First-principles data

1. yttrium ruthenium phosphide YRu2P2 (space group Fmmm): PBEsol+DMFT Sommerfeld parameter γ 4.720 mJ/(mol K²)
2. strontium copper palladium phosphide Sr2CuPd3P4 (space group P-4m2): PBEsol+DMFT Sommerfeld parameter γ 9.66 mJ/(mol K²)
3. (110) intermetallic Ti2TaZn surface (space group P4/mmm), 9.1 Å thick: PBEsol+DMFT Sommerfeld parameter γ 14.496 mJ/(mol K²)
4. Pd3TeS3Se2 (space group Cm), on the lattice of Pt3TeS3Se2: PBEsol+DMFT Sommerfeld parameter γ 9.522 mJ/(mol K²)
5. Sr2Ca2Ru4SiGe3 (space group I4mm): PBEsol+DMFT Sommerfeld parameter γ 10.38 mJ/(mol K²)
6. PtPd8Sn2, (001) film, about 12 Å thick (on the ordered crystal's own axes), with Au for the outermost Pd: PBEsol+DMFT Sommerfeld parameter γ 11.13 mJ/(mol K²)
7. iron cobalt silicide FeCoSi (space group Pnma), (010)-plane biaxial strain: -1.2%: PBEsol+DMFT Sommerfeld parameter γ 17.403 mJ/(mol K²)
8. Y4RuAg3 (space group P4/mmm): PBEsol+DMFT Sommerfeld parameter γ 13.400 mJ/(mol K²)
9. intermetallic Pt3Ni2Au (space group P4/mmm), at 10 gigapascals: PBEsol+DMFT Sommerfeld parameter γ 35.730 mJ/(mol K²)
10. Co5CuAl4 (space group P4/mmm): PBEsol+DMFT Sommerfeld parameter γ 17.44 mJ/(mol K²)
11. intermetallic TaPd (space group P4/nmm): PBEsol+DMFT Sommerfeld parameter γ 2.304 mJ/(mol K²)
12. Sr6RhSb2 (space group P-62m): PBEsol+DMFT Sommerfeld parameter γ 13.482 mJ/(mol K²)
13. intermetallic Fe3CoAl4 (space group P4/mmm), at 2 gigapascals: PBEsol+DMFT Sommerfeld parameter γ 34.704 mJ/(mol K²)
14. Ti4CO5 (space group C2/m), (100) surface, 12.2 Å film: PBEsol+DMFT Sommerfeld parameter γ 9.94 mJ/(mol K²)
15. Hf2Nb2CN3 (space group P2/m), (110) surface, 5.3 Å film: PBEsol+DMFT Sommerfeld parameter γ 5.344 mJ/(mol K²)
16. intermetallic Hf4Ru5Zn (space group P4/mmm), at 15 gigapascals: PBEsol+DMFT Sommerfeld parameter γ 8.99 mJ/(mol K²)